Computed values

P6/mmm ZrB$_{2}$(10$\bar{1}$1) deposited on P6$_{3}$/mcm Nb$_{5}$N$_{6}$(0001)
functional: r2SCAN+rVV10
work of separation: 2.82 J/m²
shortest nearest-neighbour distance across the interface: 2.18 Å
junction contact potential: 0.614 eV

Mg$_{5}$Ag$_{2}$Ga in Pbam
functional: DFT-r2SCAN
product of resistivity and electron mean free path along the least favourable axis: 18.3 ×10⁻¹⁶ Ω m²

TlZnInCl$_{6}$ in P312
functional: r2SCAN+rVV10
⟨V$_{Bader}$⟩(Tl): 33.0 Å3
⟨V$_{Bader}$⟩(Zn): 10.3 Å3
⟨V$_{Bader}$⟩(In): 13.6 Å3
⟨V$_{Bader}$⟩(Cl): 30.9 Å3

CdZn3S3Se in Cm
functional: DFT-PBEsol
crystal density: 4.703 g/cm3
average nearest-neighbor distance ⟨d$_{NN}$⟩: 2.361 Å
lattice parameter a: 14.50 Å
cell length b: 3.913 Å
length of lattice vector c: 6.782 Å
conventional-cell β: 117.4 degrees

amorphous silicon-nitrogen-oxygen (40 at.% Si, 40 at.% N and 20 at.% O), Zr$_{\mathrm{Si}}$, mean over sites
functional: DFT-HSE06
remark: this method missed its lab check in oxides; a learned potential made the glass
unrelaxed charge transition level from E$_{VBM}$, -1 → 0 in the -1 geometry: 2.17 eV
vertical charge transition level below the CBM, charge -1 to 0: 2.55 eV

Li4P2O7 in C2/c
functional: DFT-HSE06
calculated band gap E$_{g}$: 7.55 eV

Rb$_{2}$AgCrCl$_{6}$ in R$\bar{3}$, Br$_{\mathrm{Cl}}$, 1 in 18
functional: DFT (LDA)
M$_{tot}$ per cell: 9 μB
largest local spin magnetic moment μ$_{spin}$: 2.841 μB

C$_{3}$H$_{9}$ClSi in P2$_{1}$/m
functional: HSE06+BSE
binding energy of the lowest zero-momentum exciton: 1.552 eV
lowest dipole-allowed exciton energy: 6.099 eV
real part of the complex refractive index at 589 nm with excitonic effects: 1.669